First-principles data

Task: estimate the r2SCAN+U result for FeNbO3F [P21/m].
Answer: constant-volume heat capacity (Cv, 50 K) 19.2 J/(mol K), constant-volume heat capacity (Cv, 100 K) 54.6 J/(mol K), constant-volume heat capacity (Cv, 200 K) 97.2 J/(mol K), constant-volume heat capacity (Cv, 298 K) 117.6 J/(mol K), constant-volume heat capacity (Cv, 600 K) 139.2 J/(mol K) and constant-volume heat capacity (Cv, 1000 K) 145.8 J/(mol K)

Q: What does r2SCAN, harmonic give for Ti5Si4 [P41212]?
A: The r²SCAN-calculated S_vib at 298 K is 189.9 J/(mol K), the frequency of the top phonon branch at Γ at the r2SCAN level, ignoring LO-TO splitting is 465 1/cm, the wavenumber of the largest imaginary mode at the r²SCAN level (written as negative, 0 if absent) is 0 1/cm, the lowest zone-centre optical mode frequency calculated with r2SCAN (negative if imaginary) is 107 1/cm, the average phonon frequency ⟨ω⟩ calculated with r2SCAN is 281 1/cm and the DFT-r2SCAN zero point energy is 52.2 meV per atom.

Task: estimate the r²SCAN result for MgFePd2 [P4/mmm].
Answer: energy above hull (E_hull) 65 meV per atom, E_coh per atom 4.02 eV/atom, density of states at the Fermi level 0.54 per eV per atom, unrenormalised electronic heat capacity coefficient 5.04 mJ/(mol K²) and crystal density 8.16 g cm⁻³

Task: estimate the r²SCAN result for SrAl2TeO6 [C2/c].
Answer: vibrational entropy at 50 K 13 J/(mol K), vibrational entropy at 100 K 47 J/(mol K), vibrational entropy at 200 K 121 J/(mol K), vibrational entropy at 298 K 186 J/(mol K), vibrational entropy at 600 K 331 J/(mol K) and vibrational entropy at 1000 K 450 J/(mol K)

Q: What does PBEsol+DMFT give for a (10-10) slab of TaCo3 [P63/mmc] (film thickness 8.8 Å)?
A: The electronic specific heat coefficient is 23.480 mJ/(mol K²).

Task: estimate the r2SCAN+rVV10 result for amorphous HfO2-TiO2-La2O3 (20.7 mol% TiO2 and 8.7 mol% La2O3, balance HfO2) (remark: a learned potential made the glass).
Answer: vibrational entropy S_vib at 300 K 2.49 k_B per atom and zero point energy EZP 66.5 meV per atom

Q: What does r²SCAN give for LaAu2In2 [I4/mmm]?
A: The energy above hull (E_hull) is 0.0 meV per atom, the E_coh per atom is 3.82 eV/atom, the density of states at the Fermi level is 0.49 per eV per atom, the unrenormalised electronic heat capacity coefficient is 5.75 mJ/(mol K²), the crystal density is 10.54 g cm⁻³ and the formation energy with SOC is -0.721 eV/atom.

Task: estimate the PBEsol+DMFT result for TaW2NbP4 [P-6m2].
Answer: electronic specific heat coefficient 8.320 mJ/(mol K²)